Calculated properties

## monoclinic Mg3Ni2In4 [C2/m, No. 12]
DFT (r2SCAN) results
unscreened Drude plasma energy: 5.38 eV
lowest bare plasma energy over all polarisations: 4.96 eV
lowest plasmon energy ħω_pl: 11.63 eV
−ε_1/ε_2 at 633 nm: 0.54
solar absorptance of an opaque sample: 30 %
luminous transmittance T_lum for a 10 nm thin film: 18 %

## hexagonal Mo4Co3 [P6/mmm, No. 191]
DFT (r2SCAN) results
unscreened Drude plasma energy: 4.51 eV
lowest bare plasma energy over all polarisations: 4.09 eV
lowest plasmon energy ħω_pl: 10.68 eV
−ε_1/ε_2 at 633 nm: 0.28
solar absorptance of an opaque sample: 31 %
luminous transmittance T_lum for a 10 nm thin film: 14 %

## NbCrB4 [Immm]
DFT (r2SCAN) results
unscreened Drude plasma energy: 3.19 eV
lowest plasmon energy ħω_pl: 22.94 eV
−ε_1/ε_2 at 633 nm: 0.29
solar absorptance of an opaque sample: 39 %
luminous transmittance T_lum for a 10 nm thin film: 24 %
average interband ε₂ between 800 and 2500 nm: 54

## BaSrGa2Ge2 [P63/mmc]
DFT (r2SCAN) results
unscreened Drude plasma energy: 2.89 eV
lowest bare plasma energy over all polarisations: 2.81 eV
lowest plasmon energy ħω_pl: 11.81 eV
solar absorptance of an opaque sample: 55 %
luminous transmittance T_lum for a 10 nm thin film: 27 %
bandwidth of hyperbolic dispersion: 0.00 eV

## Mg3Ni2Ge3 [Cmcm]
DFT (r2SCAN) results
unscreened Drude plasma energy: 4.65 eV
lowest bare plasma energy over all polarisations: 4.03 eV
lowest plasmon energy ħω_pl: 15.92 eV
−ε_1/ε_2 at 633 nm: 0.17
solar absorptance of an opaque sample: 40 %
luminous transmittance T_lum for a 10 nm thin film: 29 %

## orthorhombic NiRh4 [Immm, No. 71]
DFT (r2SCAN) results
unscreened Drude plasma energy: 6.50 eV
lowest bare plasma energy over all polarisations: 5.90 eV
lowest plasmon energy ħω_pl: 9.07 eV
−ε_1/ε_2 at 633 nm: 1.1
solar absorptance of an opaque sample: 18 %
luminous transmittance T_lum for a 10 nm thin film: 11 %

## orthorhombic ScZr2Al [Cmcm, No. 63]
DFT (r2SCAN) results
unscreened Drude plasma energy: 2.69 eV
lowest bare plasma energy over all polarisations: 2.33 eV
lowest plasmon energy ħω_pl: 15.06 eV
solar absorptance of an opaque sample: 41 %
luminous transmittance T_lum for a 10 nm thin film: 21 %
bandwidth of hyperbolic dispersion: 0.00 eV

## monoclinic LaPd9Cu3 [C2/m, No. 12]
DFT (r2SCAN) results
unscreened Drude plasma energy: 3.41 eV
lowest bare plasma energy over all polarisations: 3.11 eV
lowest plasmon energy ħω_pl: 8.09 eV
−ε_1/ε_2 at 633 nm: 0.11
solar absorptance of an opaque sample: 40 %
luminous transmittance T_lum for a 10 nm thin film: 24 %

## Ta3Nb13 [Amm2]
DFT (r2SCAN) results
unscreened Drude plasma energy: 7.99 eV
lowest plasmon energy ħω_pl: 10.31 eV
−ε_1/ε_2 at 633 nm: 0.12
solar absorptance of an opaque sample: 31 %
luminous transmittance T_lum for a 10 nm thin film: 25 %
bandwidth of hyperbolic dispersion: 0.00 eV

## hexagonal MgRh6SiP3 [P-6m2, No. 187]
DFT (r2SCAN) results
unscreened Drude plasma energy: 3.03 eV
solar absorptance of an opaque sample: 48 %
luminous transmittance T_lum for a 10 nm thin film: 25 %
average interband ε₂ between 800 and 2500 nm: 31

## ScAgIn2 [P4/mmm]
DFT (r2SCAN) results
unscreened Drude plasma energy: 5.75 eV
lowest bare plasma energy over all polarisations: 5.48 eV
lowest plasmon energy ħω_pl: 11.80 eV
−ε_1/ε_2 at 633 nm: 0.13
solar absorptance of an opaque sample: 39 %
luminous transmittance T_lum for a 10 nm thin film: 24 %

## TiVB3 [Cmcm]
DFT (r2SCAN) results
unscreened Drude plasma energy: 3.27 eV
lowest bare plasma energy over all polarisations: 3.13 eV
lowest plasmon energy ħω_pl: 23.30 eV
solar absorptance of an opaque sample: 43 %
luminous transmittance T_lum for a 10 nm thin film: 22 %
bandwidth of hyperbolic dispersion: 0.00 eV